| Formula | Symmetry | Theory | Result |
|---|---|---|---|
| AgNiO(AsO₄) | #2 | r2SCAN+U shifted to the HSE06 gap | principal refractive index at 589 nm (56° from b) 2.97; refractive index (589 nm, 26° from c) 2.32; refractive index n at 25° from [100] (λ = 589 nm) 4.14 |
| intermetallic Ca₄Hg₃Cd | #166 | r²SCAN | EFG Vzz (Cd) -0.79 ×10²¹ V/m²; electric field gradient asymmetry η at the cadmium nucleus 0.00 |
| SrInAs | Pnma | r2SCAN+rVV10 | worst-axis ρ0λ 160 ×10⁻¹⁶ Ω m² |
| sodium silver oxide (Na₃AgO₂) | #72 | r2SCAN + SOC | intrinsic carrier concentration at 900 K 7.8e+15 per cm³ |